Y₂SnTe₄ [C2/m], (100) facet, terminated by a half layer of Sn over Te
functional: r2SCAN+rVV10
mean in-plane tensile surface stress: 0.2 N/m

rhombohedral Sb [R-3m], (01-12) surface, ending in Sb over Sb
functional: r2SCAN+rVV10
mean in-plane tensile surface stress: -0.5 N/m

ScNi₄Sn [F4̄3m], (110) facet, terminated by a half layer of Ni over ScNi₂Sn
functional: r2SCAN
mean in-plane tensile surface stress: 1.8 N/m

YNi₄As₂ [P4₂/mnm], (211) facet, terminated by Ni over NiAs
functional: r2SCAN
mean in-plane tensile surface stress: 1.5 N/m

LaAg₃Al₂ [P6/mmm], (101̄0) facet, terminated by a half layer of LaAg over Al
functional: r2SCAN
mean in-plane tensile surface stress: 1.1 N/m

NiPt₅ [P4/mmm], (100) facet, terminated by a half layer of NiPt₂ over 3 Pt
functional: r2SCAN
mean in-plane tensile surface stress: 3.5 N/m

Pt₂HfSi [Cmcm], (100) facet, terminated by Pt₂HfSi over Pt₂HfSi
functional: r2SCAN
mean in-plane tensile surface stress: 1.6 N/m

C₂H₃CuN₄S [P2₁/c], (101) facet, terminated by H (out of NH) over H (out of NH), C (out of CHS), HS (out of CHS), N (out of NH), CuCN, N, N (out of NH) and NH
functional: r2SCAN+rVV10
mean in-plane tensile surface stress: 0.0 N/m